At the r2SCAN with HSE06 band edges level, the Zn_Mg defect in MgP2O6 (C2/c, no. 15) (4c site at fractional coordinates (0.25, 0.25, 0), growth optimized for forming this defect) shows a defect formation energy E^f for a mid-gap Fermi level of 0.10 eV.
At the r2SCAN+rVV10 with HSE06 band edges level, the F_Te defect in chalcopyrite AgAlTe2 (at the chemical potential limit most favorable to the defect) shows a defect formation energy E^f for a mid-gap Fermi level of 2.35 eV.
According to r2SCAN+rVV10 with HSE06 band edges, the N_Te defect in ZrGeTe4 (Cmc21, no. 36) (lattice site 4a (0 0.22 0.42), growth environment most favourable for its incorporation) has a defect formation energy E^f for a mid-gap Fermi level of 1.74 eV.
At the r2SCAN with HSE06 band edges level, the O_i defect in Ca4Nb2O9 (P21/c, no. 14) (at the chemical potential limit most favorable to the defect) (remark: further charges may be stable) shows a defect formation energy E^f for a mid-gap Fermi level of 2.05 eV.
At the r2SCAN with HSE06 band edges level, the F_Se defect in chalcopyrite CuAlSe2 (at the chemical potential limit most favorable to the defect) shows a defect formation energy E^f for a mid-gap Fermi level of 2.21 eV.
According to r2SCAN+rVV10 with HSE06 band edges, F on Te's site in CsAg5Te3 (P42/mnm) (site 4f at 0.4 0.4 0, in the growth that favours it most) (remark: further charges may be stable) has a defect formation energy E^f for a mid-gap Fermi level of 1.66 eV.
At the r2SCAN with HSE06 band edges level, the N_O defect in Sr2TiO3F2 (P4/nmm, no. 129) (defect at 4f (0.75, 0.25, 0.29), synthesis conditions under which it forms most readily) (remark: further charges may be stable) shows a defect formation energy E^f for a mid-gap Fermi level of 1.74 eV.
According to r2SCAN+rVV10 with HSE06 band edges, S on Cl's site in C13H11ClCuN3 (Cmc21) (in equilibrium with the phases into which the crystal would decompose) (remark: further charges may be stable) has a defect formation energy E^f for a mid-gap Fermi level of -0.02 eV.